First-principles data

HSE06 with spin–orbit coupling predicts that mobile electrons in Sb2OSe2 (C2/m, #12) has a max. power factor/τ (T = 300 K) of 17 ×10¹⁰ W/(m K² s), a max. power factor/τ (T = 600 K) of 32 ×10¹⁰ W/(m K² s) and a max. power factor/τ (T = 900 K) of 43 ×10¹⁰ W/(m K² s).
HSE06 with spin–orbit coupling gives mobile electrons in beta-potassium carbonate a max. power factor/τ (T = 300 K) of 3.2 ×10¹⁰ W/(m K² s), a max. power factor/τ (T = 600 K) of 9.0 ×10¹⁰ W/(m K² s) and a max. power factor/τ (T = 900 K) of 16 ×10¹⁰ W/(m K² s).
r2SCAN with spin–orbit coupling predicts that hole transport in ordered Ba0.8Sr0.2O (I4/m, #87) has a max. power factor/τ (T = 300 K) of 20 ×10¹⁰ W/(m K² s), a max. power factor/τ (T = 600 K) of 50 ×10¹⁰ W/(m K² s) and a max. power factor/τ (T = 900 K) of 69 ×10¹⁰ W/(m K² s).
r2SCAN with spin–orbit coupling predicts that mobile electrons in PtK2Te2 (Immm, #71) (remark: The undoped crystal's own electrons and holes change the coefficient by 10 μV/K or more up to 10¹⁸ per cm³ at 900 K, and the second set's often at heavier doping and lower temperature too. Those values hang on the gap, and on giving electrons and holes the same relaxation time. r2SCAN usually makes a gap too narrow. HSE06 gives these bands a gap of 1.39 eV) has a max. power factor/τ (T = 300 K) of 23 ×10¹⁰ W/(m K² s), a max. power factor/τ (T = 600 K) of 45 ×10¹⁰ W/(m K² s) and a max. power factor/τ (T = 900 K) of 66 ×10¹⁰ W/(m K² s).
r2SCAN with spin–orbit coupling predicts that hole transport in Sm4N2S3 (C2/m, #12) has a max. power factor/τ (T = 300 K) of 7.1 ×10¹⁰ W/(m K² s), a max. power factor/τ (T = 600 K) of 17 ×10¹⁰ W/(m K² s) and a max. power factor/τ (T = 900 K) of 27 ×10¹⁰ W/(m K² s).
HSE06 with spin–orbit coupling predicts that electrons in SrGaAlS4 (P4/nbm) has a max. power factor/τ (T = 300 K) of 2.8 ×10¹⁰ W/(m K² s), a max. power factor/τ (T = 600 K) of 11 ×10¹⁰ W/(m K² s) and a max. power factor/τ (T = 900 K) of 21 ×10¹⁰ W/(m K² s).
r2SCAN with spin–orbit coupling predicts that electrons in NaCu3Te2 (R-3m) (remark: The undoped crystal's own electrons and holes change the coefficient by 10 μV/K or more up to 10¹⁸ per cm³ at 600 K and up to 10¹⁹ at 900 K, and the second set's often at heavier doping and lower temperature too. Those values hang on the gap, and on giving electrons and holes the same relaxation time. r2SCAN usually makes a gap too narrow. HSE06 gives these bands a gap of 0.79 eV) has a max. power factor/τ (T = 300 K) of 11 ×10¹⁰ W/(m K² s), a max. power factor/τ (T = 600 K) of 36 ×10¹⁰ W/(m K² s) and a max. power factor/τ (T = 900 K) of 67 ×10¹⁰ W/(m K² s).
r2SCAN with spin–orbit coupling gives mobile electrons in CdMg2SeS2 (Cmc21, #36) a max. power factor/τ (T = 300 K) of 2.0 ×10¹⁰ W/(m K² s), a max. power factor/τ (T = 600 K) of 5.5 ×10¹⁰ W/(m K² s) and a max. power factor/τ (T = 900 K) of 9.8 ×10¹⁰ W/(m K² s).
HSE06 with spin–orbit coupling gives hole transport in silver copper sulfide (Cmcm, #63) a max. power factor/τ (T = 300 K) of 9.0 ×10¹⁰ W/(m K² s), a max. power factor/τ (T = 600 K) of 28 ×10¹⁰ W/(m K² s) and a max. power factor/τ (T = 900 K) of 51 ×10¹⁰ W/(m K² s).
r2SCAN with spin–orbit coupling predicts that mobile electrons in tetragonal thallium indium ditelluride (I4/mcm, #140) (remark: The undoped crystal's own electrons and holes change the coefficient by 10 μV/K or more up to 10¹⁹ per cm³ at 900 K, and the second set's often at heavier doping and lower temperature too. Those values hang on the gap, and on giving electrons and holes the same relaxation time. r2SCAN usually makes a gap too narrow. HSE06 gives these bands a gap of 0.84 eV) has a max. power factor/τ (T = 300 K) of 11 ×10¹⁰ W/(m K² s), a max. power factor/τ (T = 600 K) of 36 ×10¹⁰ W/(m K² s) and a max. power factor/τ (T = 900 K) of 60 ×10¹⁰ W/(m K² s).
HSE06 with spin–orbit coupling predicts that holes in rock-salt LaP (Fm-3m) has a largest ratio of power factor to scattering time at 300 K with a thermopower of at least 100 μV/K in magnitude of 5.8 ×10¹⁰ W/(m K² s) and a largest ratio of power factor to scattering time at 600 K with a thermopower of at least 100 μV/K in magnitude of 52 ×10¹⁰ W/(m K² s).
r2SCAN with spin–orbit coupling gives hole transport in In2SiTe6 (C2/c, #15) (remark: The undoped crystal's own electrons and holes change the coefficient by 10 μV/K or more up to 10¹⁹ per cm³ at 900 K, and the second set's often at heavier doping and lower temperature too. Those values, of which some even have their sign reversed, hang on the gap, and on giving electrons and holes the same relaxation time. r2SCAN usually makes a gap too narrow. HSE06 gives these bands a gap of 1.22 eV) a max. power factor/τ (T = 300 K) of 9.7 ×10¹⁰ W/(m K² s), a max. power factor/τ (T = 600 K) of 16 ×10¹⁰ W/(m K² s) and a max. power factor/τ (T = 900 K) of 18 ×10¹⁰ W/(m K² s).
r2SCAN with spin–orbit coupling predicts that hole transport in WCaON2 (P1, #1) (remark: The undoped crystal's own electrons and holes change the coefficient by 10 μV/K or more up to 10¹⁸ per cm³ at 900 K, and the second set's often at heavier doping and lower temperature too. Those values hang on the gap, and on giving electrons and holes the same relaxation time. r2SCAN usually makes a gap too narrow. HSE06 gives these bands a gap of 1.62 eV) has a max. power factor/τ (T = 300 K) of 11 ×10¹⁰ W/(m K² s), a max. power factor/τ (T = 600 K) of 24 ×10¹⁰ W/(m K² s) and a max. power factor/τ (T = 900 K) of 31 ×10¹⁰ W/(m K² s).
HSE06 with spin–orbit coupling predicts that electrons in CaZnSi3O8 (P-1) has a max. power factor/τ (T = 300 K) of 2.9 ×10¹⁰ W/(m K² s), a max. power factor/τ (T = 600 K) of 8.1 ×10¹⁰ W/(m K² s) and a max. power factor/τ (T = 900 K) of 15 ×10¹⁰ W/(m K² s).
HSE06 with spin–orbit coupling gives electrons in Ag2CdGeO4 (I-4) a max. power factor/τ (T = 300 K) of 2.2 ×10¹⁰ W/(m K² s), a max. power factor/τ (T = 600 K) of 6.0 ×10¹⁰ W/(m K² s) and a max. power factor/τ (T = 900 K) of 11 ×10¹⁰ W/(m K² s).
HSE06 with spin–orbit coupling gives mobile electrons in MgBaO2 (P4/nmm, #129) a max. power factor/τ (T = 300 K) of 3.3 ×10¹⁰ W/(m K² s), a max. power factor/τ (T = 600 K) of 9.3 ×10¹⁰ W/(m K² s) and a max. power factor/τ (T = 900 K) of 17 ×10¹⁰ W/(m K² s).